Simulation summary

At the r²SCAN level, LiTbS2 (R-3m) (remark: 4f moments left out) shows a magnetic moment per formula unit of 0.00 μB.
At the r²SCAN+rVV10 level, CdI2-type GeI2 (P-3m1) shows a net moment per formula unit of 0.00 μB.
According to r²SCAN, TaBeGa (C2/m) has a total magnetic moment of 0.00 μB/formula unit.
At the PBE level, LiHSe (lithium hydrogen selenide) (R3m) shows a magnetic moment of 0.00 μB per formula unit.
According to r²SCAN, LaYCu4H (P-6m2) has a magnetic moment of 0.33 μB per formula unit.
At the r²SCAN level, Ti2TcGa (Fm-3m) shows a total magnetic moment per formula unit of 0.00 μB.
At the r²SCAN+U level, MoF3 (molybdenum trifluoride) (R32) shows a magnetic moment per formula unit of 0.00 μB.
According to r²SCAN, KTiW3Si8N16 (P63/mmc) has a total magnetic moment of 0.00 μB/formula unit.
At the r²SCAN level, MgHg4Te5 (I-4) shows a total magnetic moment of 0.00 μB per formula unit.
At the HSE06 level, BiSc7In24S48 (R3) shows a total magnetic moment per formula unit of 0.00 μB.
According to PBE+U, NaNiTiF6 (P321) (remark: another spin order may be lower) has a net moment per formula unit of 1.00 μB.
At the HSE06 level, mcconnellite (cuprous chromite) shows a magnetic moment per formula unit of 0.00 μB.
According to r²SCAN, InPO4 (indium phosphate) (I-4) has a magnetic moment per formula unit of 0.00 μB.
According to PBE, PbBiO2Br (lead bismuth oxybromide) (Cmcm) has a net magnetic moment of 0.00 μB/formula unit.
According to r²SCAN, Yb2AlSi2 (P4/mbm) has a magnetic moment per formula unit of 0.00 μB.
According to r²SCAN, TaFeIr2 (P4/mmm) has a net moment per formula unit of 0.00 μB.
At the r²SCAN+U level, Fe(BF4)F (C2/c) shows a total magnetic moment per formula unit of 0.00 μB.
At the r²SCAN level, FeCo4Ga (C2/m) shows a net moment of 9.86 μB/formula unit.
At the r²SCAN level, WMoC2 (P-6m2) shows a net magnetic moment of 0.00 μB per formula unit.
According to HSEsol, ScAl31Sb16P16 (C2) has a magnetic moment per formula unit of 0.00 μB.
According to PBEsol, CdMnTe2 (R3m) (remark: not the ground state) has a total magnetic moment per formula unit of 5.0 μB.
At the r²SCAN level, GaSbO4 (gallium antimonate) (Cmmm) shows a total spin moment per formula unit of 0.00 μB.
According to r²SCAN, Y4Rh (I4/m) has a magnetic moment of 0.00 μB/formula unit.
At the LDA level, Sc3Rh3Fe2CoCd3 (Imm2) (remark: another spin order may be lower) shows a total magnetic moment per formula unit of 3.96 μB.
According to r²SCAN+rVV10, Mg2CdN2 (P-3m1) has a magnetic moment per formula unit of 0.00 μB.
According to r²SCAN+rVV10, Y4Nb3O12(AsO4) (P2) has a total magnetic moment of 0.00 μB/formula unit.
According to HSE06, CrCo4Ga3 (P4/mmm) (remark: other calculations of this phase find no net moment) has a total magnetic moment per formula unit of 8.05 μB.
According to PBE, CsPt4Ge4 (I4/m) has a total spin moment per formula unit of 0.00 μB.
At the r²SCAN+rVV10 level, Y3RuSe (P21/m) shows a total magnetic moment of 0.00 μB/formula unit.
At the PBE level, Sc2BeGe2 (Immm) shows a total magnetic moment per formula unit of 0.00 μB.
At the r²SCAN level, PrHg2 (P6/mmm) (remark: 4f moments left out) shows a total magnetic moment per formula unit of 0.25 μB.
At the r²SCAN level, LaFe8Si5 (I4/mcm) shows a total spin moment of 18.6 μB per formula unit.